Computed values

[HISS] intermetallic ScNi2Zn [Immm, no. 71]: conventional cell volume = 107.9 Å³, number of formula units Z = 2
[r²SCAN+rVV10] lanthanum ruthenium iodide La2RuI [P63/mmc, no. 194]: unit cell volume (8 atoms) = 247.6 Å³
[PBEsol] Sr2Pd2Ag [Immm]: unit cell volume = 236.0 Å³, number of formula units Z = 2, volume per atom = 23.60 Å³
[PET-MAD-S 1.6+D3(BJ) (machine-learned potential)] zinc scandium tin nitride ZnSc2SnN4 [I-4, no. 82]: cell volume V = 221.2 Å³, number of atoms in the cell = 16
[r2SCAN] scandium nickel zinc silicide Sc2NiZnSi2 [Pmm2, no. 25]: cell volume V = 94.71 Å³, number of atoms in the cell = 6
[PBEsol] barium copper nickel antimonide BaCuNiSb2 [I-4m2, no. 119]: volume of the unit cell (10 atoms) = 233.5 Å³
[r2SCAN] K2SiBr6 [I4/m, no. 87]: volume of the conventional unit cell (Z = 2) = 546.9 Å³, volume per atom = 30.38 Å³
[r2SCAN] 6H-Ba3YRu2O9: cell volume = 437.7 Å³, number of atoms in the cell = 30
[PET-OMat-S (machine-learned potential)] magnesium hafnium zirconium nitride Mg2HfZrN4 [P2/m, no. 10]: conventional cell volume = 91.86 Å³, number of formula units Z = 1
[r²SCAN+rVV10] La3NSe3 [P21/c, no. 14]: unit cell volume (Z = 4) = 740.6 Å³
[sX-LDA] titanium tin platinum selenide TiSnPtSe6 [P3m1, no. 156]: unit cell volume (9 atoms) = 202.4 Å³
[LDA] intermetallic Nb2Ta [C2/m, no. 12]: unit cell volume (Z = 2) = 103.0 Å³
[PBEsol] Y5SiTe5 [C2/m, no. 12]: unit-cell volume = 650.6 Å³, number of atoms in the cell = 22
[PET-OMat-S (machine-learned potential)] intermetallic MgHfPtZn [P-42m, no. 111]: unit cell volume (Z = 4) = 276.8 Å³
[r2SCAN] intermetallic Lu2FeCo2 [Immm, no. 71]: volume of the unit cell = 168.5 Å³, number of atoms in the cell = 10, volume per atom = 16.85 Å³
[PBE] Na3SbS3 [R3c, no. 161]: volume of the unit cell (hexagonal axes) = 1037 Å³, number of atoms in the cell = 42
[r²SCAN+U] double perovskite Ba2NiMoO6: volume of the unit cell (Z = 4) = 525.2 Å³
[r2SCAN] lanthanum iron silicide La2Fe3Si5 [Ibam, no. 72]: cell volume = 668.8 Å³, number of atoms in the cell = 40
[PBEsol] cesium rubidium gold antimonide Cs3Rb2AuSb2 [R-3m, no. 166]: cell volume (hexagonal axes) = 995.5 Å³, number of atoms in the cell = 24, volume per atom = 41.48 Å³
[r2SCAN] intermetallic TiMo3 [P4/mmm, no. 123]: volume of the conventional unit cell (4 atoms) = 62.41 Å³
[r2SCAN] lutetium silver sulfide LuAgS2 [I41/amd, no. 141]: conventional cell volume = 336.9 Å³, number of formula units Z = 4
[r2SCAN] barium lanthanum niobium arsenide Ba2La2NbAs5 [P-1, no. 2]: conventional cell volume = 647.0 Å³, number of atoms in the cell = 20
[r2SCAN] BaBr2Cl4 [I4/mmm, no. 139]: conventional cell volume = 492.8 Å³, number of formula units Z = 2
[r²SCAN+rVV10] intermetallic BaCaNiGa [R3m, no. 160]: unit cell volume (hexagonal axes, Z = 3) = 369.4 Å³
[HSE06] Rb2CuAuCl2Br4 [I4/mmm]: unit cell volume (20 atoms) = 638.6 Å³
[EAM (force field)] intermetallic Ta2Co [I4/mcm, no. 140]: volume of the unit cell (12 atoms) = 188.8 Å³
[HISS] calcium zinc tungsten arsenide CaZn2WAs4 [I-42m, no. 121]: volume of the conventional unit cell (16 atoms) = 406.5 Å³
[PBEsol] CoPdAg2In [P3m1]: conventional cell volume = 87.49 Å³, number of formula units Z = 1
[r²SCAN+U] NiCo(PO4)2 [P21/m, no. 11]: unit cell volume (Z = 2) = 258.7 Å³
[r2SCAN] intermetallic RuPt5 [Cmmm, no. 65]: conventional cell volume (12 atoms) = 179.8 Å³, volume per atom = 14.99 Å³
[r2SCAN] ordered W0.75Mo0.25N [Pm, no. 6]: cell volume (8 atoms) = 93.52 Å³, volume per atom = 11.69 Å³
[rSCAN] indium selenide In2Se [P-3m1, no. 164]: cell volume V (3 atoms) = 83.01 Å³, volume per atom = 27.67 Å³